SrLaCuBO5 (#100)
functional: r2SCAN
volume of the unit cell: 225.2 Å³
number of formula units Z: 2

CuAl2PN4 (#31)
functional: r2SCAN
conventional cell volume (Z = 2): 160.5 Å³

RbTcF5 (#15)
functional: r2SCAN
conventional cell volume: 479.1 Å³
number of atoms in the cell: 28

ordered Hf0.5Zr0.5GeO4 (#8)
functional: SevenNet-l3i5 (machine-learned potential)
cell volume V (24 atoms): 313.8 Å³

ScPb2NbO6 (#123)
functional: r2SCAN
unit cell volume: 134.9 Å³
number of atoms in the cell: 10

PbSi4O9 (#5)
functional: PBEsol
unit cell volume (Z = 2): 311.7 Å³
volume per atom: 11.13 Å³

LiYbO2 (R-3m)
functional: HSE06
cell volume (hexagonal axes, 12 atoms): 137.5 Å³

MgPtCu2 (#123)
functional: r2SCAN
conventional cell volume: 54.18 Å³
number of atoms in the cell: 4

rock-salt PbSe (Fm-3m)
functional: PET-MAD-S 1.6 (machine-learned potential)
conventional cell volume (Z = 4): 236.8 Å³

Sr2YScAg4Zn2 (#21)
functional: PBEsol
cell volume V: 473.1 Å³
number of atoms in the cell: 20

CdHg3Te4 (#121)
functional: LDA
volume of the conventional unit cell: 528.8 Å³
number of formula units Z: 2
volume per atom: 33.05 Å³

YRuRh2C (P4/mmm)
functional: PBEsol
volume of the conventional unit cell (Z = 1): 69.73 Å³

calcite-type MgCO3
functional: PET-OMat-S+D3(BJ) (machine-learned potential)
cell volume V (hexagonal axes, Z = 6): 282.5 Å³
volume per atom: 9.418 Å³

ZnIn (C2/m)
functional: PBEsol
cell volume (Z = 2): 80.36 Å³
volume per atom: 20.09 Å³

WAs2 (C2/m)
functional: r2SCAN
conventional cell volume (Z = 4): 204.1 Å³

Na12Co4(CO3)4(PO4)3(SO4) (#8)
functional: r2SCAN+U
unit-cell volume (104 atoms): 1215 Å³

Ti2MoB6 (#191)
functional: r2SCAN
unit cell volume: 76.78 Å³
number of formula units Z: 1
volume per atom: 8.531 Å³

MoIrRh3Ni3 (#115)
functional: MACE-MPA-0 (machine-learned potential)
unit cell volume (Z = 1): 106.4 Å³

YAu3O6 (#166)
functional: r2SCAN
unit-cell volume (hexagonal axes, 30 atoms): 505.2 Å³
volume per atom: 16.84 Å³

K5AgAs2 (R-3m)
functional: HSE06
cell volume (hexagonal axes, 24 atoms): 789.7 Å³

Al6C3N2 (#166)
functional: r2SCAN
volume of the conventional unit cell (hexagonal axes, 33 atoms): 369.6 Å³

elpasolite-type NaK2GaF6 (#225)
functional: PBEsol
conventional cell volume (Z = 4): 565.3 Å³

La4Ga2Sn5 (#12)
functional: r2SCAN
volume of the unit cell (Z = 2): 654.7 Å³
volume per atom: 29.76 Å³

Be3MoN3 (Cmcm)
functional: PET-OMat-S (machine-learned potential)
unit cell volume (28 atoms): 285.1 Å³